DFT results

According to r²SCAN, La₅Co₁₂Al₅₄ (space group #191) has a unit cell volume (Z = 1) of 1225 Å³.
At the r2SCAN+D3(BJ) level, SbAlCl₆ (space group #12) shows a unit cell volume (Z = 4) of 937.5 Å³.
At the r²SCAN level, Ta₂CoAl₃ (space group #166) shows a unit cell volume (hexagonal axes, Z = 3) of 263.3 Å³.
According to r2SCAN+rVV10, K₂CaPaSe₄ (space group #10) has a unit cell volume of 237.8 Å³ and a number of formula units Z of 1.